DFT results

DFT-r2SCAN run on rhombohedral Rh3Ge2Se2 in R-3m finished: conventional cell volume (hexagonal axes, Z = 3) = 358.1 Å³
N12 run on orthorhombic Zn5Ir6Al in Immm finished: unit-cell volume = 323.7 Å³, number of atoms in the cell = 24
DFT-PBEsol run on Ca5In4Al in P4/mmm finished: conventional cell volume = 268.3 Å³, number of formula units Z = 1, volume per atom = 26.83 Å³
DFT-PBEsol run on ThRu2B2 in Fddd finished: cell volume (40 atoms) = 582.0 Å³
r2SCAN+U run on Fe3CrO6 in C2 finished: volume of the conventional unit cell = 432.0 Å³, number of formula units Z = 4
DFT-r2SCAN run on orthorhombic PdPt4Au2 in Cmmm finished: unit-cell volume = 224.7 Å³, number of formula units Z = 2
DFT-r2SCAN run on orthorhombic LaSbS in Pnma finished: conventional cell volume = 319.6 Å³, number of formula units Z = 4
r2SCAN+rVV10 run on trigonal NiAgBi2 in P-3m1 finished: unit cell volume = 88.64 Å³, number of formula units Z = 1
DFT-r2SCAN run on rhombohedral Ti4Cd5N3 in R-3m finished: unit cell volume (hexagonal axes) = 528.5 Å³, number of formula units Z = 3
DFT-PBEsol run on tetragonal Cs2TlVSe4 in I-42m finished: conventional cell volume (16 atoms) = 543.6 Å³
MS2 run on hexagonal K3SmGa3B12S12I in P6322 finished: volume of the conventional unit cell = 1347 Å³, number of formula units Z = 2
DFT-r2SCAN run on monoclinic MnPt3Zn in C2/c finished: unit-cell volume (Z = 4) = 294.4 Å³